K3VO4 (I-42m)
functional: r2SCAN
maximum TSM electromechanical coupling k²: 27.9 %
max. e31,f (clamped film): 0.61 C/m2
highest figure of merit for piezoelectric energy harvesting: 6.3 GPa

Co2TiIn (P4/mmm)
functional: r2SCAN
Bader volume averaged over Co sites: 15.0 Å³
Bader volume averaged over Ti sites: 9.6 Å³
Bader volume averaged over In sites: 17.4 Å³

hexagonal TiMnSn4 (P6_222)
functional: r2SCAN, from the optical spectrum
ωp,intra: 3.20 eV

trigonal Mo2S2SeTe (P3m1)
functional: r2SCAN+D3(BJ)
lattice parameter a: 3.289 angstrom
unit-cell edge length c: 12.87 angstrom
volumetric mass density: 6.369 g cm⁻³
average nearest-neighbor distance ⟨dNN⟩: 2.482 angstrom
average distance from Mo to its 6 nearest neighbors: 2.516 angstrom

tetragonal WOsIr (I4_1/amd)
functional: PBEsol
volumetric mass density: 21.64 g cm⁻³
E_hull (compound itself excluded from the hull): 94 meV atom⁻¹
D(EF): 0.74 per eV per atom

rhombohedral SrFe12B6 (R-3m)
functional: r2SCAN
absolute value of the nuclear quadrupole coupling constant of boron: 0.850 MHz
highest zero-field quadrupole resonance frequency of the B nuclei: 0.439 MHz

Na4SrGe2Se6 (C2)
functional: r2SCAN+rVV10
electron band mass: 0.72 mₑ

hexagonal Ba3Ir(CN)3 (P6_3/m), vacant carbon site, in the growth regime where the defect forms most readily
functional: r2SCAN with HSE06 band edges
formation energy in the +2 charge state with the Fermi level at the valence band maximum: 0.99 eV
formation energy in the +1 charge state with the Fermi level at the valence band maximum: 0.91 eV
formation energy in the 0 charge state with the Fermi level at the valence band maximum: 1.03 eV
formation energy in the -1 charge state with the Fermi level at the valence band maximum: 1.67 eV
formation energy in the -2 charge state with the Fermi level at the valence band maximum: 2.73 eV

YZn on ZnO(000-1)
functional: r2SCAN
interface energy: -4.44 J/m^2

Hf4AuC2 (Cmcm)
functional: r2SCAN
mean Bader effective charge QB of Hf: 1.67 e
mean Bader effective charge QB of Au: -2.19 e
mean Bader effective charge QB of C: -2.25 e

cubic Zn3BeTe4 (P-43m)
functional: r2SCAN
powder SHG coefficient: 29.5 pm/V
max. d_SHG (all polarizations parallel): 40.4 pm/V
refr. index: 2.754
Miller δ: 0.104 pm/V

tetragonal NiRuSn4 (I4/mcm)
functional: r2SCAN
dNN(Ru–Sn): 2.76 angstrom
dNN(Ni–Ru): 2.82 angstrom

tetragonal Ti2Ni2GaBi (I-42d)
functional: r2SCAN
electronic part of the relative permittivity (εel): 22.6
ionic part of the relative permittivity: 7.01
refr. index: 4.75
birefringence δ: 0.011
sub-bandgap reflectance: 0.426
αel: 21.0 Å³ per formula unit

monoclinic NaCu4O(PO4)2Cl (P2_1/c)
functional: r2SCAN shifted to the HSE06 gap
refractive index (589 nm, 33° from c): 1.85
index of refraction at 52° to the a-axis for a wavelength of 589 nm: 1.89
refractive index nb at 589 nm: 1.90

orthorhombic AuAl5Si4 (Cmcm)
functional: r2SCAN
E_hull (compound itself excluded from the hull): 129 meV atom⁻¹

C15 SrPd2
functional: r2SCAN
volumetric mass density: 8.22 g cm⁻³
E_hull (compound itself excluded from the hull): -63 meV atom⁻¹
E_coh: 3.99 eV/atom
D(EF): 0.33 per eV per atom
experiment: density 8.474 g/cm³ (Cu2Mg type (C15))

ScMo3 (Immm)
functional: r2SCAN
remark: metallic, and in good metals electrons carry most of the heat
bulk/shear modulus ratio: 2.72
longitudinal sound velocity vL: 5.75 km s⁻¹
S-wave velocity VS: 2.85 km s⁻¹
average sound velocity: 3.20 km s⁻¹
Debye temperature TD: 374 K
glass limit of κ_lat: 0.98 W/m-K

tetragonal Ag2Bi2O2SSe (P4mm)
functional: rev-vdW-DF2
remark: doubtful: it includes the strain energy of another functional's geometry
ΔHf: -0.75 eV/atom

monoclinic Sr2Pt2Ge (C2/c)
functional: r2SCAN
strontium electric field gradient (Vzz): 8.34 ×10²¹ V/m²
η of the EFG at Sr: 0.91
absolute value of the nuclear quadrupole coupling constant of strontium: 61.5 MHz
highest zero-field quadrupole resonance frequency of the Sr nuclei: 9.53 MHz
germanium electric field gradient (Vzz): -1.97 ×10²¹ V/m²

tetragonal Fe2PtPdNi4 (P4/mmm)
functional: LDA
remark: without LO-TO splitting
top zone-centre optical mode: 264 1/cm

tetragonal TlBi2O4Br (P4/mmm)
functional: r2SCAN
thallium electric field gradient (Vzz): -3.85 ×10²¹ V/m²
η of the EFG at Tl: 0.00
bismuth electric field gradient (Vzz): -22.8 ×10²¹ V/m²
η of the EFG at Bi: 0.00
absolute value of the nuclear quadrupole coupling constant of bismuth: 233 MHz
highest zero-field quadrupole resonance frequency of the Bi nuclei: 38.8 MHz

Pm-3m TlBr(110) on Pm-3m CsCl(110)
functional: r2SCAN+rVV10 with HSE06 band edges
VBM of TlBr relative to CsCl: 1.61 eV
CBM of TlBr relative to CsCl: -3.13 eV

orthorhombic HoVB4 (Pbam)
functional: r2SCAN
Ho 5d projected DOS at the Fermi level (states/eV per Ho atom): 0.18
V 3d projected DOS at the Fermi level (states/eV per V atom): 0.58
B 2p projected DOS at the Fermi level (states/eV per B atom): 0.051

monoclinic LaRhTiO6 (C2)
functional: r2SCAN
rhodium electric field gradient (Vzz): 9.11 ×10²¹ V/m²
η of the EFG at Rh: 0.09
titanium electric field gradient (Vzz): 3.96 ×10²¹ V/m²
η of the EFG at Ti: 0.53
absolute value of the nuclear quadrupole coupling constant of titanium: 23.7 MHz
highest zero-field quadrupole resonance frequency of the Ti nuclei: 4.93 MHz